First-principles data

chalcopyrite ZnGeP2 in I-42d was studied in vdW-DF3-opt2, where its unit cell volume (16 atoms) equals 321.6 Å³ and its volume per atom equals 20.10 Å³.

Within DFT-PBEsol, Ba6AlGaO10 in I-42m is found to have a unit cell volume of 595.2 Å³ and a number of atoms in the cell of 36.

Within PET-OMat-S (machine-learned potential), the iron sulfide FeS in P63/mmc (remark: doubtful: it relaxed to a cell whose proportions differ from the given one's by over 8%) is found to have a unit cell volume of 56.54 Å³ and a number of atoms in the cell of 4.

Within DFT (r2SCAN), the cesium gold oxide CsAuO in Cmcm is found to have a unit cell volume (Z = 4) of 370.6 Å³.

Within DFT-PBEsol, the Cu-Zn-Ga compound Cu7Zn2Ga2 in Imm2 is found to have a unit cell volume (22 atoms) of 277.0 Å³ and a volume per atom of 12.59 Å³.

Within DFT (r2SCAN), the Zr-Mn-Al compound Zr5Mn4Al in Pmmm is found to have a unit cell volume (10 atoms) of 189.2 Å³ and a volume per atom of 18.92 Å³.

the Pd-Cu-Zn compound PdCuZn2 in Pmmn was studied in AM05, where its unit cell volume (8 atoms) equals 103.2 Å³.

the barium magnesium silicide BaMgSi in P4/nmm was studied in DFT-PBE, where its unit cell volume (Z = 2) equals 170.4 Å³ and its volume per atom equals 28.40 Å³.

MnNiRhZn in F-43m was studied in DFT (r2SCAN), where its unit cell volume equals 205.0 Å³, its number of atoms in the cell equals 16 and its volume per atom equals 12.81 Å³.

Within DFT (r2SCAN), HfTiInAl in P4mm is found to have a unit cell volume of 75.00 Å³ and a number of atoms in the cell of 4.

Within DFT (r2SCAN), the Sr-Sm-Al compound SrSmAl4 in F-43m is found to have a unit cell volume (24 atoms) of 528.2 Å³.

Be4SiO3N2 in Cmc21 was studied in DFT (r2SCAN), where its unit cell volume (Z = 4) equals 302.8 Å³.

Within PET-OMAD-S (machine-learned potential), ordered CdS0.5Se0.5 in R3m is found to have a unit cell volume (hexagonal axes) of 316.7 Å³, a number of atoms in the cell of 12 and a volume per atom of 26.39 Å³.

the titanium platinum nickel germanide Ti5Pt3Ni2Ge5 in C2 was studied in DFT (r2SCAN), where its unit cell volume (30 atoms) equals 494.8 Å³.

MoCl3 in P63/mcm was studied in r²SCAN+U+rVV10, where its unit cell volume (Z = 2) equals 203.9 Å³.

Within BLYP, Cd3Mg2S4Se in Imm2 is found to have a unit cell volume of 540.9 Å³ and a number of formula units Z of 2.

Within DFT-PBE, ordered InTe0.5S0.5 in Cm is found to have a unit cell volume (32 atoms) of 975.0 Å³.

the lithium tin germanide Li7SnGe in Cmmm was studied in DFT-PBE, where its unit cell volume equals 592.6 Å³, its number of atoms in the cell equals 36 and its volume per atom equals 16.46 Å³.

magnesioferrite (Fe2MgO4) was studied in r²SCAN+U, where its unit cell volume equals 607.0 Å³ and its number of atoms in the cell equals 56.

ZrVSi in P-62m was studied in DFT-PBEsol, where its unit cell volume equals 143.8 Å³ and its number of formula units Z equals 3.

Within CHGNet 0.3.0 (machine-learned potential), the tin sulfide SnS2 in Fd-3m is found to have a unit cell volume (Z = 16) of 1192 Å³.

Within r²SCAN+rVV10, ordered MgSe0.2S0.8 in I4/mmm is found to have a unit cell volume of 361.0 Å³ and a number of atoms in the cell of 20.

the barium manganese oxide Ba2MnO3 in C2/c was studied in r²SCAN+U, where its unit cell volume equals 855.8 Å³, its number of atoms in the cell equals 48 and its volume per atom equals 17.83 Å³.

Within DFT-PBEsol, CsNa2LaBr6 in R3 is found to have a unit cell volume (hexagonal axes, 30 atoms) of 1059 Å³.